formula	method	remark	result
YGe3(001) (Cmcm)/RbHoSe2(0001) (R-3m)	r2SCAN+rVV10	this method failed a lab check: work of separation	ideal work of separation 0.301 J/m²
NaI(110) (Fm-3m)/Ba3V2O8(01-12) (R-3m)	r2SCAN+rVV10	-	ideal work of separation 0.562 J/m²; minimum distance across the interface d_min 2.21 Å; interfacial dipole shift 0.680 eV
Fm-3m HfC(100) on P-62m Pd2Si(0001)	r2SCAN+rVV10	-	ideal work of separation 2.77 J/m²; minimum distance across the interface d_min 1.88 Å; Φ(HfC) − Φ(Pd2Si) -0.43 eV
ScAs(100) (Fm-3m)/ScSb(100) (Fm-3m)	r2SCAN+rVV10	-	ideal work of separation 0.63 J/m²; minimum distance across the interface d_min 2.75 Å; Φ(ScAs) − Φ(ScSb) 0.02 eV
AlGaAs2(100) (P-4m2) [zincblende (110)]/CaMg2As2(10-11) (P-3m1)	r2SCAN+rVV10	-	ideal work of separation 0.544 J/m²; minimum distance across the interface d_min 2.58 Å; interfacial dipole shift 1.14 eV
Fm-3m ZrN(100) on P4/nmm BaHCl(001)	r2SCAN+rVV10	this method failed a lab check: work of separation	ideal work of separation 0.45 J/m²
HfSe3(001) (P2_1/m)/GeTe(110) (Fm-3m)	r2SCAN+rVV10	-	ideal work of separation 0.30 J/m²; minimum distance across the interface d_min 3.62 Å; interfacial dipole shift 0.01 eV
Zr(0001) (P6_3/mmc)/PtGe(001) (Pnma), lattice match 3	r2SCAN+rVV10	-	ideal work of separation 3.61 J/m²; minimum distance across the interface d_min 2.62 Å; Φ(Zr) − Φ(PtGe) -0.407 eV